Simulation summary

rhombohedral Ba2Pt [R-3m, rhombohedral]
functional: r2SCAN+rVV10
percentage change in lattice constant a for a volume change of 1%: 0.15
Δc/c (%) per 1% ΔV/V: 0.71

La3Si6N11 [P4bm]
functional: r2SCAN
percentage change in lattice constant a for a volume change of 1%: 0.29
Δc/c (%) per 1% ΔV/V: 0.42

trigonal SrIr2O6 [P-31m, trigonal]
functional: r2SCAN
percentage change in lattice constant a for a volume change of 1%: 0.13
Δc/c (%) per 1% ΔV/V: 0.74

monoclinic Al3BN4 [Cm, monoclinic]
functional: r2SCAN
percentage change in lattice constant a for a volume change of 1%: 0.31
percent change in lattice parameter b per 1% change in volume: 0.38
Δc/c (%) per 1% ΔV/V: 0.30

orthorhombic LaTaON2 [Fmmm, orthorhombic]
functional: r2SCAN
percentage change in lattice constant a for a volume change of 1%: 0.38
percent change in lattice parameter b per 1% change in volume: 0.38
Δc/c (%) per 1% ΔV/V: 0.24

rhombohedral Zn2Fe3RhO8 [R-3m, rhombohedral]
functional: r2SCAN+U
percentage change in lattice constant a for a volume change of 1%: 0.33
Δc/c (%) per 1% ΔV/V: 0.34

α-V2O5 [Pmmn]
functional: r2SCAN+rVV10
percentage change in lattice constant a for a volume change of 1%: 0.06
percent change in lattice parameter b per 1% change in volume: -0.08
Δc/c (%) per 1% ΔV/V: 1.03

Hf6CoGa2 [P-62m]
functional: r2SCAN
percentage change in lattice constant a for a volume change of 1%: 0.31
Δc/c (%) per 1% ΔV/V: 0.37

monoclinic Sr6Te3Se2S [C2/m, monoclinic]
functional: r2SCAN+rVV10
percentage change in lattice constant a for a volume change of 1%: 0.34
percent change in lattice parameter b per 1% change in volume: 0.33
Δc/c (%) per 1% ΔV/V: 0.33

tetragonal Li2EuGeS4 [I-42m, tetragonal]
functional: r2SCAN
percentage change in lattice constant a for a volume change of 1%: 0.24
Δc/c (%) per 1% ΔV/V: 0.52

Na2SrV4O12 [P4/nbm]
functional: r2SCAN
percentage change in lattice constant a for a volume change of 1%: 0.25
Δc/c (%) per 1% ΔV/V: 0.49

monoclinic SiTeS [P21/c, monoclinic]
functional: r2SCAN+rVV10
percentage change in lattice constant a for a volume change of 1%: 0.49
percent change in lattice parameter b per 1% change in volume: 0.29
Δc/c (%) per 1% ΔV/V: 0.21

hexagonal Ta3Se4 [P63/m, hexagonal]
functional: r2SCAN
percentage change in lattice constant a for a volume change of 1%: 0.46
Δc/c (%) per 1% ΔV/V: 0.09

hexagonal CoRu3 [P-6m2, hexagonal]
functional: r2SCAN
percentage change in lattice constant a for a volume change of 1%: 0.33
Δc/c (%) per 1% ΔV/V: 0.34

trigonal Sc2TeO6 [P321, trigonal]
functional: r2SCAN
percentage change in lattice constant a for a volume change of 1%: 0.30
Δc/c (%) per 1% ΔV/V: 0.40

Y2Mo4O15 [P21/c]
functional: r2SCAN
percentage change in lattice constant a for a volume change of 1%: 0.45
percent change in lattice parameter b per 1% change in volume: 0.10
Δc/c (%) per 1% ΔV/V: 0.37

orthorhombic MnMoN2 [Pbcm, orthorhombic]
functional: r2SCAN
percentage change in lattice constant a for a volume change of 1%: 0.34
percent change in lattice parameter b per 1% change in volume: 0.33
Δc/c (%) per 1% ΔV/V: 0.34

monoclinic BaSe2 [C2/c, monoclinic]
functional: r2SCAN+rVV10
percentage change in lattice constant a for a volume change of 1%: 0.25
percent change in lattice parameter b per 1% change in volume: 0.47
Δc/c (%) per 1% ΔV/V: 0.39

orthorhombic PbZrO3 [Pbam, orthorhombic]
functional: r2SCAN
percentage change in lattice constant a for a volume change of 1%: 0.49
percent change in lattice parameter b per 1% change in volume: 0.21
Δc/c (%) per 1% ΔV/V: 0.29

Co3Al3Si [R-3m]
functional: r2SCAN
percentage change in lattice constant a for a volume change of 1%: 0.32
Δc/c (%) per 1% ΔV/V: 0.37